Simulation summary

At the r2SCAN-L level, a neutral vacant Ag site (Va_Ag) in PtPd2Ag3 (P-3m1) (36-atom supercell, elemental reference states) (remark: doubtful: it includes the strain energy of another functional's geometry) shows a defect formation enthalpy ΔHf of 1.1 eV.
At the vdW-DF2 level, Ni5InP (P4/mmm) shows a V/N of 14 A^3/atom.
According to AFQMC, K2CAs2 (C2/m) has a cohesive energy Ec of 3.061 eV atom⁻¹.
Experimentally, unstrained SrO (Fm-3m) has a static permittivity of 13. At the DFT-LDA level, rock-salt SrO (Fm-3m) (biaxially strained by +0.8% in the (001) plane) shows an εs of 19.
At the r²SCAN level, LaTa4O12 (Im-3m) shows a shear modulus G of 116.8 GPa and a Young's modulus (Y) of 297 GPa.
At the HSE06+SOC level, p-type carriers in Cs3CdCl5 (I4/mcm) (remark: The holes are so heavy that they may hop rather than move in bands, which the calculation assumes) shows a Seebeck coefficient (1e+18 cm⁻³ doping, 300 K) of 761 uV/K, a Seebeck coefficient (1e+19 cm⁻³ doping, 300 K) of 563 uV/K, a Seebeck coefficient (1e+20 cm⁻³ doping, 300 K) of 364 uV/K and a Seebeck coefficient (1e+21 cm⁻³ doping, 300 K) of 160 uV/K.
At the r2SCAN+rVV10 level, Rb2NaAlSb2 (Ibam) shows an energy above hull (E_hull) of 0.0 meV atom⁻¹, a cohesive energy Ec of 2.63 eV atom⁻¹, a density ρ of 3.78 g/cc and a formation enthalpy with spin-orbit coupling of -0.611 eV atom⁻¹.
According to r²SCAN, Sc2TcO5 (P-1) has a density ρ of 4.61 g/cc and a cohesive energy Ec of 6.47 eV atom⁻¹.
At the r2SCAN with HSE06 band edges level, Li substituting for Sr (Li_Sr) in Sr4RhTaO8 (Cmmm) (4j site at (0, 0.15, 0.5)) (remark: further charges may be stable) shows a photoluminescence linewidth at 300 K for recombination of a conduction-band electron with the defect in charge state 0 of 0.56 eV.
At the r2SCAN+rVV10 with HSE06 band edges level, ZnSnAs2(110) [I-42d] deposited on AlInAs2(112) [P-4m2] [zincblende (110)], fit 2 (remark: not checked against measurements) shows a valence band offset Ev(ZnSnAs2) − Ev(AlInAs2) of 0.29 eV and a conduction band offset Ec(ZnSnAs2) − Ec(AlInAs2) of -0.47 eV.
In experiments on Ta2Al (P42/mnm), a = 9.828, c = 5.232 Å (Nb2Al type). At the HSE level, sigma-phase Ta2Al shows a lattice parameter a of 9.914 angstrom and a c-axis lattice parameter of 5.189 angstrom.
According to HSE, a (001) slab of CaV2O6 (C2/c) (5.6 Å thick film) has an E_surf of 0.4 J/m².
According to r²SCAN, ZrPdSn (Pnma) has a plasma frequency of 1.01 eV, a Fermi velocity vF (rms) of 2.84 ×10⁵ m/s, a ρ0 × λ of 144 ×10⁻¹⁶ Ω m², a smallest principal plasma frequency of 0.80 eV, a plasma frequency along the direction where it is highest of 1.12 eV and a figure of merit ρλ along the optimal transport axis of 117 ×10⁻¹⁶ Ω m².
At the r2SCAN with HSE06 band edges level, a ZrGe contact to Ge(110) shows an n-type SBH of 0.64 eV and a p-type SBH of 0.01 eV.
At the r²SCAN level, FePt8Cu2 (C2/m) shows an electron occupation of the 3d subshell per iron atom of 6.4, a DOS-weighted average of E − EF over occupied Fe 3d states of -4.10 eV, an electron occupation of the 5d subshell per platinum atom of 9.0, a DOS-weighted average of E − EF over occupied Pt 5d states of -3.48 eV, an electron occupation of the 3d subshell per copper atom of 9.7 and a DOS-weighted average of E − EF over occupied Cu 3d states of -2.38 eV.
At the r²SCAN level, LaOsGe3 (I4mm) shows a superconducting gap Δ of 0.034 meV, a λL of 62 nm, a coherence length of 2400 nm, a phonon-enhanced Sommerfeld coefficient of 6.4 mJ/(K² mol of formula units), a DOS at EF summed over both spin channels of 0.39 per eV per atom and an unscreened plasma energy ħω_pl of 3.7 eV.